Calculated properties

* monoclinic BaHf2O5 (C2/m), K-on-Ba substitution, at (0, 0, 0), Wyckoff 2a: DD-RSH-CAM (remark: further charges may be stable) trap level E_t − E_v (−/0) 1.94 eV, trap depth E_c − E_t (−/0) 4.56 eV
* rhombohedral In3GaO6 (R-3), interstitial H: HSE trap level E_t − E_v (0/+) 2.97 eV, trap depth E_c − E_t (0/+) 0.02 eV
* orthorhombic SrCa2Te3 (Immm), Li-on-Sr substitution: r2SCAN+rVV10 with HSE06 band edges (remark: further charges may be stable) trap level E_t − E_v (−/0) 0.13 eV, trap depth E_c − E_t (−/0) 2.20 eV
* rhombohedral Zn3In2Se6 (R3), Se vacancy, at (0, 0, 0.3), Wyckoff 3a: DD-RSH-CAM (remark: further charges may be stable) trap level E_t − E_v (0/2+) 1.46 eV, trap depth E_c − E_t (0/2+) 0.85 eV
* α-BaZn2As2, As vacancy, Wyck. 4c, x/a = 0.35, y/b = 0.25, z/c = 0.04: DD-RSH-CAM (remark: further charges may be stable) trap level E_t − E_v (0/+) 0.75 eV, trap depth E_c − E_t (0/+) 0.00 eV
* wurtzite GaN, Ca-on-Ga substitution paired with a Mg-on-Ga substitution: HSE trap level E_t − E_v (−/0) 0.38 eV, trap depth E_c − E_t (−/0) 2.81 eV, trap level E_t − E_v (2−/−) 1.28 eV, trap depth E_c − E_t (2−/−) 1.92 eV
* monoclinic Sr2Zr3O8 (C2/m), Zr vacancy, 4h position, fractional coordinates 0, 0.26, 0.5: r2SCAN with HSE06 band edges (remark: further charges may be stable) trap level E_t − E_v (2−/−) 2.14 eV, trap depth E_c − E_t (2−/−) 3.37 eV, trap level E_t − E_v (4−/2−) 2.39 eV, trap depth E_c − E_t (4−/2−) 3.12 eV
* tetragonal Cd3SiO5 (P4/nmm), O vacancy, Wyck. 2c, x/a = 0.25, y/b = 0.25, z/c = 0.89: HSE (remark: further charges may be stable) trap level E_t − E_v (0/2+) 2.04 eV, trap depth E_c − E_t (0/2+) 0.48 eV